Simulation summary

r2SCAN run on KPt2Au3 in #191 finished: unit cell volume (6 atoms) = 123.4 Å³, volume per atom = 20.56 Å³
PBEsol run on K4AgCl5 in #79 finished: unit cell volume = 564.6 Å³, number of formula units Z = 2
r2SCAN+rVV10 run on KB2PO6 in Pna21 finished: unit cell volume = 507.6 Å³, number of atoms in the cell = 40, volume per atom = 12.69 Å³
HSE06 run on Ra2BiTaO6 in #139 finished: cell volume V (40 atoms) = 651.2 Å³
r2SCAN run on Zr3Mo3SiP2 in #189 finished: conventional cell volume = 146.2 Å³, number of atoms in the cell = 9, volume per atom = 16.24 Å³
LAK run on Y2Ge in #166 finished: conventional cell volume (hexagonal axes) = 282.0 Å³, number of atoms in the cell = 9
HSE06+D3 run on NaSnN in #160 finished: unit cell volume (hexagonal axes) = 148.6 Å³, number of formula units Z = 3
r2SCAN run on SrAu5 in #216 finished: unit-cell volume (Z = 4) = 492.0 Å³
r2SCAN run on Sc3C4 in #124 finished: volume of the unit cell (70 atoms) = 836.5 Å³
PBEsol run on CaIrP in #109 finished: conventional cell volume = 225.5 Å³, number of atoms in the cell = 12
rev-vdW-DF2 run on IrBr2F2 in #65 finished: volume of the conventional unit cell = 180.2 Å³, number of formula units Z = 2
LDA run on MgAlIn2 in #119 finished: conventional cell volume = 167.3 Å³, number of atoms in the cell = 8
revTPSS run on Zn3PBi in Pmm2 finished: unit cell volume (5 atoms) = 106.2 Å³
PBE run on Ag2GeS3 in Cmc21 finished: volume of the unit cell = 551.8 Å³, number of formula units Z = 4
PBEsol run on Nb3B2 in #127 finished: unit-cell volume (10 atoms) = 124.1 Å³
PBEsol run on WCuAl4 in Cmme finished: unit-cell volume = 394.0 Å³, number of formula units Z = 4, volume per atom = 16.42 Å³
PET-OMAD-S (machine-learned potential) run on Au4SnPbSb4 in C2/m finished: conventional cell volume (20 atoms) = 480.1 Å³
r2SCAN+rVV10 run on LiBaBr3 in Pm-3m finished: unit cell volume (Z = 1) = 135.1 Å³
r2SCAN+D3(BJ) run on 8H-silicon carbide finished: cell volume (16 atoms) = 163.7 Å³, volume per atom = 10.23 Å³
PBEsol+D3(BJ) run on BaS3 in Aea2 finished: unit cell volume = 415.0 Å³, number of atoms in the cell = 16
r2SCAN+U run on Ag2MnI4 in #121 finished: unit cell volume = 530.9 Å³, number of formula units Z = 2, volume per atom = 37.92 Å³
HSE06 run on Cs6GaBAs4 in #5 finished: cell volume = 1036 Å³, number of atoms in the cell = 24, volume per atom = 43.17 Å³
r2SCAN run on Ga2AsSb in #31 finished: conventional cell volume = 205.3 Å³, number of atoms in the cell = 8, volume per atom = 25.67 Å³
r2SCAN run on Al7NSb6 in #119 finished: cell volume V = 717.2 Å³, number of formula units Z = 2, volume per atom = 25.62 Å³
HSE06 run on NaW2O6 in P4/mmm finished: cell volume = 111.6 Å³, number of formula units Z = 1, volume per atom = 12.40 Å³
r2SCAN+rVV10 run on Rb2SnI5 in Cm finished: cell volume V (16 atoms) = 783.2 Å³
r2SCAN run on Mg2HfZrRh2Ga2 in P-4m2 finished: cell volume V = 136.3 Å³, number of formula units Z = 1
r2SCAN run on Nb2CrB2 in #127 finished: unit cell volume (Z = 2) = 114.2 Å³
r2SCAN+rVV10 run on SrCuAu in #187 finished: unit cell volume = 69.81 Å³, number of atoms in the cell = 3
r2SCAN run on Ti8NiIn3B12 in #147 finished: unit cell volume = 529.4 Å³, number of formula units Z = 2, volume per atom = 11.03 Å³
PET-OMat-S (machine-learned potential) run on ZnCd3Te4 in #215 finished: conventional cell volume (8 atoms) = 276.5 Å³
PET-OMAD-S+D3(BJ) (machine-learned potential) run on HfZrPtS3Se3 in #8 finished: conventional cell volume (Z = 2) = 360.3 Å³, volume per atom = 20.01 Å³